DFT results

We ran r2SCAN on SnAuZr4C2 in P-6m2, #187 and found that its zirconium 4d density of states at the Fermi energy per eV per zirconium atom is 0.79, its gold 5d density of states at the Fermi energy per eV per gold atom is 0.097, its tin 5s density of states at the Fermi energy per eV per tin atom is 0.015, its tin 5p density of states at the Fermi energy per eV per tin atom is 0.16 and its carbon 2p density of states at the Fermi energy per eV per carbon atom is 0.12. When Ca3Pd8Au in R3m is calculated with r2SCAN, the calcium 3d density of states at the Fermi energy per eV per calcium atom is 0.20, the palladium 4d density of states at the Fermi energy per eV per palladium atom is 0.61 and the gold 5d density of states at the Fermi energy per eV per gold atom is 0.061. When Zn2Au6Mn in C2/c, #15 is calculated with r2SCAN, the manganese 3d density of states at the Fermi energy per eV per manganese atom is 0.21, the gold 5d density of states at the Fermi energy per eV per gold atom is 0.053 and the zinc 3d density of states at the Fermi energy per eV per zinc atom is 0.004. We ran r2SCAN+rVV10 on Ir2La6TeSe3 in C2/m, #12 and found that its lanthanum 5d density of states at the Fermi energy per eV per lanthanum atom is 0.69, its lanthanum 4f density of states at the Fermi energy per eV per lanthanum atom is 0.075, its iridium 5d density of states at the Fermi energy per eV per iridium atom is 0.097, its tellurium 5s density of states at the Fermi energy per eV per tellurium atom is 0.002, its tellurium 5p density of states at the Fermi energy per eV per tellurium atom is 0.047 and its selenium 4p density of states at the Fermi energy per eV per selenium atom is 0.11. We ran r2SCAN on Sn2GaCa2 in P4/mbm, #127 and found that its calcium 3d density of states at the Fermi energy per eV per calcium atom is 0.37, its gallium 4s density of states at the Fermi energy per eV per gallium atom is 0.16, its gallium 4p density of states at the Fermi energy per eV per gallium atom is 0.38, its tin 5s density of states at the Fermi energy per eV per tin atom is 0.047 and its tin 5p density of states at the Fermi energy per eV per tin atom is 0.35. We ran r2SCAN on AlPdCoSc in F-43m, #216 and found that its scandium 3d density of states at the Fermi energy per eV per scandium atom is 0.50, its cobalt 3d density of states at the Fermi energy per eV per cobalt atom is 0.25, its palladium 4d density of states at the Fermi energy per eV per palladium atom is 0.14 and its aluminum 3p density of states at the Fermi energy per eV per aluminum atom is 0.28. We ran r2SCAN on PdNiSrSb2 in P4/nmm, #129 and found that its strontium 4d density of states at the Fermi energy per eV per strontium atom is 0.39, its nickel 3d density of states at the Fermi energy per eV per nickel atom is 0.82, its palladium 4d density of states at the Fermi energy per eV per palladium atom is 0.22, its antimony 5s density of states at the Fermi energy per eV per antimony atom is 0.051 and its antimony 5p density of states at the Fermi energy per eV per antimony atom is 0.44. We ran r2SCAN+rVV10 on Bi2Sc4SbTe in P2/m, #10 and found that its tellurium 5p density of states at the Fermi energy per eV per tellurium atom is 0.047. We ran r2SCAN on Pd6NiCr2 in Fmmm, #69 and found that its chromium 3d density of states at the Fermi energy per eV per chromium atom is 1.03, its nickel 3d density of states at the Fermi energy per eV per nickel atom is 1.29 and its palladium 4d density of states at the Fermi energy per eV per palladium atom is 0.62. When CuRhY2 in P21/m, #11 is calculated with r2SCAN, the yttrium 4d density of states at the Fermi energy per eV per yttrium atom is 0.96, the rhodium 4d density of states at the Fermi energy per eV per rhodium atom is 0.31 and the copper 3d density of states at the Fermi energy per eV per copper atom is 0.076. When Eu2Cl5 in C2/c, #15 is calculated with r2SCAN+rVV10, the europium 5d density of states at the Fermi energy per eV per europium atom is 0.023, the europium 4f density of states at the Fermi energy per eV per europium atom is 4.92 and the chlorine 3p density of states at the Fermi energy per eV per chlorine atom is 0.081. When Y4RuAl12 in Im-3m is calculated with r2SCAN, the yttrium 4d density of states at the Fermi energy per eV per yttrium atom is 0.55, the ruthenium 4d density of states at the Fermi energy per eV per ruthenium atom is 0.80 and the aluminum 3p density of states at the Fermi energy per eV per aluminum atom is 0.27. When FeGdSb3 in Pbcm, #57 is calculated with r2SCAN, the gadolinium 5d density of states at the Fermi energy per eV per gadolinium atom is 0.20, the gadolinium 4f density of states at the Fermi energy per eV per gadolinium atom is 0.039, the iron 3d density of states at the Fermi energy per eV per iron atom is 0.73, the antimony 5s density of states at the Fermi energy per eV per antimony atom is 0.028 and the antimony 5p density of states at the Fermi energy per eV per antimony atom is 0.23. When HfTa2P in Cmcm is calculated with r2SCAN, the hafnium 5d density of states at the Fermi energy per eV per hafnium atom is 0.40, the tantalum 5d density of states at the Fermi energy per eV per tantalum atom is 0.51 and the phosphorus 3p density of states at the Fermi energy per eV per phosphorus atom is 0.036. We ran r2SCAN on AcNi3Cu2 in P6/mmm and found that its actinium 6d density of states at the Fermi energy per eV per actinium atom is 0.35, its actinium 5f density of states at the Fermi energy per eV per actinium atom is 0.072, its nickel 3d density of states at the Fermi energy per eV per nickel atom is 0.68 and its copper 3d density of states at the Fermi energy per eV per copper atom is 0.074. We ran r2SCAN+rVV10 on GeNbTe in P4/nmm, #129 and found that its germanium 4s density of states at the Fermi energy per eV per germanium atom is 0.008, its germanium 4p density of states at the Fermi energy per eV per germanium atom is 0.061, its niobium 4d density of states at the Fermi energy per eV per niobium atom is 1.17, its tellurium 5s density of states at the Fermi energy per eV per tellurium atom is 0.014 and its tellurium 5p density of states at the Fermi energy per eV per tellurium atom is 0.12. When Cr4Sc2Si5 in Ibam, #72 is calculated with r2SCAN, the scandium 3d density of states at the Fermi energy per eV per scandium atom is 0.43, the chromium 3d density of states at the Fermi energy per eV per chromium atom is 0.95 and the silicon 3p density of states at the Fermi energy per eV per silicon atom is 0.12. When Al5Pd4Ir in P4/mmm, #123 is calculated with r2SCAN, the iridium 5d density of states at the Fermi energy per eV per iridium atom is 0.25, the palladium 4d density of states at the Fermi energy per eV per palladium atom is 0.19 and the aluminum 3p density of states at the Fermi energy per eV per aluminum atom is 0.24. We ran r2SCAN on AlCr3Hf2 in R-3m, #166 and found that its hafnium 5d density of states at the Fermi energy per eV per hafnium atom is 1.07, its chromium 3d density of states at the Fermi energy per eV per chromium atom is 0.60 and its aluminum 3p density of states at the Fermi energy per eV per aluminum atom is 0.22. We ran r2SCAN on Al5Mn in Pmma, #51 and found that its manganese 3d density of states at the Fermi energy per eV per manganese atom is 0.72 and its aluminum 3p density of states at the Fermi energy per eV per aluminum atom is 0.19. When RhBiP in P21/c is calculated with r2SCAN, the rhodium 4d density of states at the Fermi energy per eV per rhodium atom is 0.038, the bismuth 6s density of states at the Fermi energy per eV per bismuth atom is 0.006, the bismuth 6p density of states at the Fermi energy per eV per bismuth atom is 0.037 and the phosphorus 3p density of states at the Fermi energy per eV per phosphorus atom is 0.040. We ran r2SCAN on In2CuSr in Cmcm, #63 and found that its strontium 4d density of states at the Fermi energy per eV per strontium atom is 0.42, its copper 3d density of states at the Fermi energy per eV per copper atom is 0.073, its indium 5s density of states at the Fermi energy per eV per indium atom is 0.068 and its indium 5p density of states at the Fermi energy per eV per indium atom is 0.36. When Y3Ca in P-6m2, #187 is calculated with r2SCAN, the calcium 3d density of states at the Fermi energy per eV per calcium atom is 0.36 and the yttrium 4d density of states at the Fermi energy per eV per yttrium atom is 0.68. When Zn3Cu4MgSr2 in P-4m2, #115 is calculated with r2SCAN, the strontium 4d density of states at the Fermi energy per eV per strontium atom is 0.65, the copper 3d density of states at the Fermi energy per eV per copper atom is 0.062 and the zinc 3d density of states at the Fermi energy per eV per zinc atom is 0.006.